{"compound": "Ba₃CrB₃O₉", "space_group": "#148", "method": "r2SCAN+U", "elastic constant (C11) [GPa]": 142, "elastic constant (C12) [GPa]": 56.8, "elastic constant (C13) [GPa]": 66.8, "elastic constant (C33) [GPa]": 200, "elastic constant (C44) [GPa]": 49.2, "elastic constant (C14) [GPa]": 1.1}
{"compound": "Pr₅C₂Cl₉", "space_group": "#2", "method": "r2SCAN", "elastic constant (C11) [GPa]": 89.8, "elastic constant (C12) [GPa]": 35.7, "elastic constant (C13) [GPa]": 18.7, "elastic constant (C22) [GPa]": 82.3, "elastic constant (C23) [GPa]": 19.0, "elastic constant (C33) [GPa]": 53.6}
{"compound": "CuY₃Se₂", "space_group": "#12", "method": "r2SCAN", "elastic constant (C44) [GPa]": 49.2, "elastic constant (C55) [GPa]": 47.6, "elastic constant (C66) [GPa]": 37.7, "elastic constant (C15) [GPa]": -19.6, "elastic constant (C25) [GPa]": 18.7, "elastic constant (C35) [GPa]": -1.3}
{"compound": "Bi₂OS₂", "space_group": "#12", "method": "r2SCAN+rVV10", "elastic constant (C11) [GPa]": 57.1, "elastic constant (C12) [GPa]": 7.1, "elastic constant (C13) [GPa]": 17.5, "elastic constant (C22) [GPa]": 87.6, "elastic constant (C23) [GPa]": 32.7, "elastic constant (C33) [GPa]": 56.3}
{"compound": "β-Zr₂N₂S", "method": "r2SCAN", "elastic constant (C11) [GPa]": 281, "elastic constant (C12) [GPa]": 150, "elastic constant (C13) [GPa]": 101, "elastic constant (C33) [GPa]": 274, "elastic constant (C44) [GPa]": 82.1}
{"compound": "Heusler InAg₂Li", "space_group": "#225", "method": "r2SCAN", "elastic constant (C11) [GPa]": 77.6, "elastic constant (C12) [GPa]": 66.5, "elastic constant (C44) [GPa]": 41.0}
{"compound": "In₂PdEu", "space_group": "#63", "method": "r2SCAN", "elastic constant (C11) [GPa]": 108, "elastic constant (C12) [GPa]": 47.9, "elastic constant (C13) [GPa]": 61.7, "elastic constant (C22) [GPa]": 81.7, "elastic constant (C23) [GPa]": 40.4, "elastic constant (C33) [GPa]": 90.7}
{"compound": "SnZnCa₂", "space_group": "#225", "method": "r2SCAN", "elastic constant (C11) [GPa]": 71.8, "elastic constant (C12) [GPa]": 21.9, "elastic constant (C44) [GPa]": 35.2}
{"compound": "ordered Bi₂Te₁.₅Se₁.₅", "space_group": "#8", "method": "r2SCAN+rVV10 and r2SCAN", "elastic constant (C44) [GPa]": 30.4, "elastic constant (C55) [GPa]": 19.0, "elastic constant (C66) [GPa]": 15.2, "elastic constant (C15) [GPa]": -2.4, "elastic constant (C25) [GPa]": 8.4, "elastic constant (C35) [GPa]": -11.1}
{"compound": "Pt5Ge", "space_group": "C2/m", "method": "r2SCAN", "elastic constant (C46) [GPa]": 4.9}
{"compound": "Y3Au2Zn9", "space_group": "Immm", "method": "r2SCAN", "elastic constant (C44) [GPa]": 44.7, "elastic constant (C55) [GPa]": 41.7, "elastic constant (C66) [GPa]": 50.0}
{"compound": "Cs₂ZrB₂O₆", "space_group": "#166", "method": "r2SCAN+rVV10", "elastic constant (C11) [GPa]": 216, "elastic constant (C12) [GPa]": 67.6, "elastic constant (C13) [GPa]": 32.0, "elastic constant (C33) [GPa]": 37.7, "elastic constant (C44) [GPa]": 23.8, "elastic constant (C14) [GPa]": -7.3}
{"compound": "Ba3InCl3F6", "space_group": "P63/m", "method": "r2SCAN", "elastic constant (C11) [GPa]": 73.2, "elastic constant (C12) [GPa]": 33.7, "elastic constant (C13) [GPa]": 31.8, "elastic constant (C33) [GPa]": 93.4, "elastic constant (C44) [GPa]": 24.4}
{"compound": "AgPt₄Ca₂Si₃", "space_group": "#115", "method": "r2SCAN", "remark": "elastically unstable", "elastic constant (C11) [GPa]": 146, "elastic constant (C12) [GPa]": 99.4, "elastic constant (C13) [GPa]": 133, "elastic constant (C33) [GPa]": 180, "elastic constant (C44) [GPa]": 15.3, "elastic constant (C66) [GPa]": -2.4}
{"compound": "NiCu₂F₆", "space_group": "#12", "method": "r2SCAN+U", "elastic constant (C44) [GPa]": 56.9, "elastic constant (C55) [GPa]": 46.5, "elastic constant (C66) [GPa]": 20.5, "elastic constant (C15) [GPa]": 3.4, "elastic constant (C25) [GPa]": 1.0, "elastic constant (C35) [GPa]": 15.0}
{"compound": "RhK₃Cl₆", "space_group": "#14", "method": "r2SCAN+rVV10", "elastic constant (C46) [GPa]": -2.0}